Task: estimate the r2SCAN meta-GGA result for the (131) surface of MnFe2Ga3 [Cmmm, No. 65].
Answer: adsorption energy of intact CO2 (r²SCAN) -0.06 eV